cubic Cl3 Cs1 Yb1 in Pm-3m
functional: DFT-HSE06
electronic permittivity: 2.82
refractive index: 1.68
birefringence: 0.000
reflectance below the gap: 0.064
electronic polarisability: 13.9 Å³ per formula unit

melilite-type Eu<sub>2</sub>MgSi<sub>2</sub>O<sub>7</sub>
functional: DFT-HSE06
electronic permittivity: 2.91
refractive index: 1.70
birefringence: 0.022
reflectance below the gap: 0.068
electronic polarisability: 15.3 Å³ per formula unit

tetragonal Co1 Mg14 Mn1 O16 in P4/mmm
functional: r2SCAN+U and HSE06
electronic permittivity: 3.18
ionic permittivity: 7.33
refractive index: 1.78
birefringence: 0.015
reflectance below the gap: 0.079
electronic polarisability: 30.4 Å³ per formula unit

Ba3Zr2TiO9 in P-3m1
functional: DFT-HSE06
electronic permittivity: 4.57
refractive index: 2.14
birefringence: 0.002
reflectance below the gap: 0.132
electronic polarisability: 27.5 Å³ per formula unit

tetragonal O3 S1 Zn4 in I-42m
functional: DFT-HSE06
electronic permittivity: 4.32
refractive index: 2.08
birefringence: 0.023
reflectance below the gap: 0.123
electronic polarisability: 13.5 Å³ per formula unit

tetragonal B4 Ba5 O14 Te1 in P4/mnc
functional: DFT-HSE06
electronic permittivity: 3.13
refractive index: 1.77
birefringence: 0.037
reflectance below the gap: 0.077
electronic polarisability: 34.1 Å³ per formula unit

monoclinic Bi1 Ca1 Cu1 S3 in P2<sub>1</sub>/m
functional: DFT-r2SCAN
electronic permittivity: 7.94
ionic permittivity: 25.0
refractive index: 2.82
birefringence: 0.393
reflectance below the gap: 0.227
electronic polarisability: 22.3 Å³ per formula unit

Rb2(OH)Br in P21/m
functional: r2SCAN and r2SCAN+rVV10
electronic permittivity: 2.46
ionic permittivity: 3.03
refractive index: 1.57
birefringence: 0.014
reflectance below the gap: 0.049
electronic polarisability: 9.93 Å³ per formula unit